| compound | space group | system | theory | remark | result |
|---|---|---|---|---|---|
| Ba2YInTe5 | Cmc21 | - | r2SCAN+rVV10 | - | Vzz(Y) 1.32 ×10²¹ V/m²; Y quadrupolar asymmetry parameter ηQ 0.26; Vzz(In) 8.17 ×10²¹ V/m²; In quadrupolar asymmetry parameter ηQ 0.93; magnitude of e²qQ/h at the In site 153 MHz; highest pure quadrupole resonance frequency of indium 23.5 MHz |
| Ba4Mn3TiO12 | R-3m | for T = 300 K | r2SCAN+U | - | κ_lat (a axis) 4.8 W/m-K; κph ∥ b 4.8 W/m-K; κph ∥ c 6.0 W/m-K |
| Ag3Zn2Ga3 | P-1 | - | DFT-r2SCAN | - | elastic shear modulus 15.9 GPa; tensile modulus 44.2 GPa; Poisson's ratio 0.39; volumetric mass density 8.26 g/cm³; modulus of hydrostatic compression 55.2 GPa; elastic anisotropy index Aᵁ 5.9 |
| WPd3 | Pmmn | - | DFT-r2SCAN | - | DOS(EF) 0.62 per eV per atom |
| orthorhombic LaYO3 | Pnma | - | DFT-HSE06 | - | theoretical smallest direct gap 6.36 eV; theoretical band-gap energy (incl. SOC) 6.34 eV; volumetric mass density 6.04 g/cm³; energy above the lowest-energy combination of other phases 31 meV atom⁻¹ |
| Er3O2F5 | Pnma | for T = 600 K | DFT-r2SCAN | - | 3rd-order/2nd-order force ratio in percent for thermal displacements with classical statistics 21; % of heat-carrying phonon scattering from 4ph processes 25; coherence contribution to lattice thermal conductivity in percent 41 |
| Y2ScAu (100) surface | Imm2 | 10.7 Å slab | PET-OMAD-S (machine-learned potential) | - | surface energy 1.20 J/m² |
| F-43m zinc telluride (110) covered by Pmmn TaNi3 (010) | - | - | r2SCAN+rVV10 | this method failed a lab check: work of separation | ideal work of separation 2.31 J/m² |
| CsRbPdI4 | Pmmm | - | r2SCAN+rVV10 | - | magnitude of e²qQ/h at the Rb site 4.20 MHz; highest pure quadrupole resonance frequency of rubidium 2.31 MHz; Vzz(I) 53.7 ×10²¹ V/m²; I quadrupolar asymmetry parameter ηQ 0.18; magnitude of e²qQ/h at the I site 893 MHz; highest pure quadrupole resonance frequency of iodine 266 MHz |
| SmCuO2 | R-3m | (11-20) surface, ending in SmCuO2 over SmCuO2 | DFT-r2SCAN | 4f levels left out | height of occupied surface states above the valence-band maximum (VBM) 0.50 eV; half the trace of the surface stress tensor (tensile positive) -0.4 N/m |
| 2H-WS2 | P63/mmc | - | r2SCAN+rVV10 | - | electron occupation of the 5d subshell per tungsten atom 4.9; band center ε_5d − E_VBM of occupied W states -3.99 eV; electron occupation of the 3p subshell per sulfur atom 4.3; band center ε_3p − E_VBM of occupied S states -4.24 eV |
| NdCu4P2 | Pnnm | - | DFT-r2SCAN | - | unscreened Drude plasma energy 2.28 eV; lowest-energy plasmon 16.60 eV; total solar absorptance of an opaque surface 49 %; luminous transmittance of a 10 nm thick film 26 %; spectral width of the hyperbolic regime 0.00 eV; average interband ε₂ between 800 and 2500 nm 29 |
| Ga3Cm(BO3)4 | R32 | - | DFT-r2SCAN | - | magnitude of the Cm spin magnetic moment with spin-orbit coupling 6.29 μB; net spin moment μS from a spin-orbit calculation 6.84 μB per formula unit |
| Ho2SbO2 | I4/mmm | - | DFT-r2SCAN | - | average volume of holmium atoms by Bader partitioning 14.8 Å^3; average volume of antimony atoms by Bader partitioning 41.4 Å^3; average volume of oxygen atoms by Bader partitioning 12.4 Å^3 |
| B19 VPt | - | for T = 300 K | DFT-r2SCAN | - | median group velocity of heat-carrying phonons along the direction of highest thermal conductivity 2.1 km/s; κ-weighted median phonon lifetime for transport along the most conductive direction 13 ps |
| RbSnSeS2 | P-1 | - | r2SCAN+rVV10 | - | formation energy per atom -0.83 eV/atom |